formula	symmetry	functional	highest lattice vibrational frequency from the r2SCAN meta-GGA [cm-1]	r2SCAN most negative phonon frequency (0 if no imaginary modes) [cm-1]	frequency ω of the softest q = 0 optical phonon (r2SCAN with a dispersion correction, imaginary values given as negative) [cm-1]	centroid of the Tl-projected phonon DOS calculated with r2SCAN [cm-1]	one-dimensional root-mean-square displacement of thallium at 298 K from dispersion-corrected r2SCAN [angstrom]
rhombohedral TlLuSe<sub>2</sub>	R-3m	r2SCAN+rVV10, harmonic	201	0	43	44	0.148